Calculated properties

ordered MoS$_{1.5}$Se$_{0.5}$ in #11 | GFN1-xTB (tight binding) (remark: doubtful: it relaxed to a cell whose proportions differ from the given one's by over 8%) | conventional cell volume (12 atoms) 222.2 Å³
In$_3$Co$_2$Zr$_3$ in #189 | r²SCAN | unit cell volume (8 atoms) 150.5 Å³
Ga$_2$Cu$_2$ZrHf in #187 | r²SCAN | unit-cell volume (6 atoms) 97.74 Å³ | volume per atom 16.29 Å³
MnP in P63/mmc | PET-OMat-S (machine-learned potential) (remark: not the ground state) | cell volume V 50.84 Å³ | number of atoms in the cell 4 | volume per atom 12.71 Å³
MoSTe in #160 | PBE+D3(BJ) | unit cell volume (hexagonal axes) 181.2 Å³ | number of atoms in the cell 9
Cd3V4(PO4)6 in P-1 | r2SCAN+U | cell volume V 452.1 Å³ | number of formula units Z 1
CoIrNiW in #40 | HSE (remark: doubtful) | conventional cell volume (Z = 4) 205.8 Å³
BaSi2 in I41/amd | r²SCAN | unit cell volume 309.7 Å³ | number of atoms in the cell 12 | volume per atom 25.81 Å³